Simulation summary

At the DFT (r2SCAN) level, magnesium metagermanate ilmenite shows an electron effective mass m* of 0.36 m0.
At the DFT (r2SCAN) level, hexagonal ScAg₃F₆ (space group P6₃22, No. 182) shows an electron effective mass m* of 0.61 m0.
According to DFT (r2SCAN), orthorhombic GaIn₄PAs₄ (space group Imm2, No. 44) (remark: doubtful: the gap is so narrow that the bands may be inverted) has an electron effective mass m* of 0.02 m0.
At the DFT-LDA level, orthorhombic GeO₂ (germania) (space group Pbca, No. 61) shows an electron effective mass m* of 0.23 m0.
According to r2SCAN+rVV10, C10H22Cl4Cu2N2 (space group P21/c) has an electron effective mass m* of 1.70 m0.
At the DFT (r2SCAN) level, monoclinic SnBa₃Te₃S (space group Cm, No. 8) shows an electron effective mass m* of 0.40 m0.
At the r2SCAN+rVV10 level, YInSe2 (space group R-3m) shows an electron effective mass m* of 0.73 m0.
At the r2SCAN+rVV10 level, Rb3Tm2Cu4Br13 (space group Pn-3) shows an electron effective mass m* of 0.42 m0.
According to WC, tetragonal CdCaF₄ (space group I4₁/amd, No. 141) has an electron effective mass m* of 0.52 m0.
At the DFT (r2SCAN) level, orthorhombic MnMgLa₂Se₅ (space group Cmc2₁, No. 36) shows an electron effective mass m* of 0.69 m0.
At the optPBE-vdW level, cubic Zn₄CoY (space group F4̄3m, No. 216) (at 2.5 GPa) (remark: doubtful: the gap is so narrow that the bands may be inverted) shows an electron effective mass m* of 0.88 m0.
At the DFT (r2SCAN) level, half-Heusler IrNbGe shows an electron effective mass m* of 0.27 m0.
At the DFT (r2SCAN) level, tetragonal Mg₂LaH₇ (space group P4₁2₁2, No. 92) shows an electron effective mass m* of 1.30 m0.
According to DFT (r2SCAN), LuSc3S4F4 (space group I4mm) has an electron effective mass m* of 0.49 m0.
According to vdW-DF3-opt1, orthorhombic BiCu₂SbS₂Cl₄ (space group Amm2, No. 38) has an electron effective mass m* of 0.42 m0.
According to DFT (r2SCAN), rhombohedral CdCaSe₂ (space group R3̄m, No. 166) has an electron effective mass m* of 0.16 m0.